Computed values

r2SCAN+rVV10 gives strontium thioaluminate in I-4 a ρ of 2.69 g/cm3, a decomposition energy ΔE_d (compound minus competing phases) of 65 meV atom⁻¹ and a cohesive energy of 4.75 eV atom⁻¹.